Mg2(O2)F5 (space group Cmmm) by r²SCAN => elastic constant (C11) 176 GPa, elastic constant (C12) 56.5 GPa, elastic constant (C13) 31.6 GPa, elastic constant (C22) 148 GPa, elastic constant (C23) 36.1 GPa, elastic constant (C33) 159 GPa
Ba2InSe4 (space group P21/m) by r2SCAN+rVV10 => elastic constant (C44) 18.4 GPa, elastic constant (C55) 21.8 GPa, elastic constant (C66) 16.2 GPa, elastic constant (C15) -9.7 GPa, elastic constant (C25) -0.2 GPa, elastic constant (C35) 4.5 GPa
Co3Mn3Ti2O16 (space group Cm) by r2SCAN+U => elastic constant (C44) 68.6 GPa, elastic constant (C55) 68.7 GPa, elastic constant (C66) 98.2 GPa, elastic constant (C15) -1.0 GPa, elastic constant (C25) -1.6 GPa, elastic constant (C35) 1.1 GPa